First-principles data

Calculations on CaMoN3 in C2/m with HSE06+SOC yield a ratio of electrical conductivity to relaxation time along the highest-conductivity axis at 900 K without doping of 0.00092 ×10¹⁸ per Ω m s, a σ_2/τ (undoped, 900 K) of 0.00076 ×10¹⁸ per Ω m s and a smallest eigenvalue of the σ/τ tensor at zero doping and 900 K of 9.8e-05 ×10¹⁸ per Ω m s.

Calculations on P6/mmm ThNi2(10-10) on Fm-3m Cu(111), fit 4 with r2SCAN+rVV10 yield an ideal work of separation of 3.45 J/m², a shortest distance across the interface of 2.30 Å and a CPD of -0.595 eV.

With r2SCAN+rVV10, we obtain for amorphous In58Sn42 oxide (remark: a learned potential made the glass; this method failed its lab check; its conductivities tend to be low) a κ_AF(600 K) of 0.901 W m⁻¹ K⁻¹.

Calculations on CsRaP in Pnma with r2SCAN+rVV10 yield an E_hull of 0.0 meV/atom, a cohesive energy (E_coh) of 2.82 eV atom⁻¹, a ρ of 5.38 g/cm³ and a formation energy per atom including spin-orbit coupling of -0.825 eV atom⁻¹.

Calculations on Sn on In's site in Li2In2SiSe6 in Cc (site 4a at 0.02 0.4 0.31) with DD-RSH-CAM yield a donor level (0/1+) above E_v of 2.09 eV, a donor level (0/1+) below E_c of 0.91 eV, an acceptor level (1−/0) above E_v of 2.21 eV and an acceptor level (1−/0) below E_c of 0.78 eV.

With MACE-MPA-0 (machine-learned potential), we obtain for K3TaSeTe3 in R3m (+0.8% uniaxial strain along [1-100]) a strain energy of 0.079 meV/atom and a uniaxial tensile stress (negative in compression) of 0.088 GPa.

Calculations on ordered MgS0.25Se0.75 in Pm-3m (-0.8% uniaxial strain along [110]) with PBEsol yield a lowest Γ-point phonon frequency excluding acoustic modes (imaginary reported as negative) of 79.57 cm-1.

Calculations on ordered Al2Se1.5S1.5 in Cm with LDA (remark: doubtful: it includes the strain energy of another functional's geometry) yield an E_mix (ref. Al2Se3 and Al2S3, both P3m1) of 10.88 meV/atom.

With r²SCAN, we obtain for Cu2(SO4)3 in R-3 a bulk modulus K of 58 GPa.

Calculations on Zr12TiIn3 in P4/mmm with r²SCAN yield a hyperbolic spectral bandwidth Δ(ħω) of 0.00 eV and an avg. Im ε_inter for λ from 800 to 2500 nm of 53.

With r2SCAN+rVV10, we obtain for LiMgPSe4 in I-4 an ab-plane hole mass of 1.2 m₀ and a hole effective mass along the c axis of 1.4 m₀.

Calculations on a vacancy of Hf next to a vacancy of O in HfZrO4 in Pc (an ordered alloy) with HSE06 (remark: the host may rearrange around v_Hf–v_O(+1)) yield a total magnetization for charge state q = +1 of 1 μB.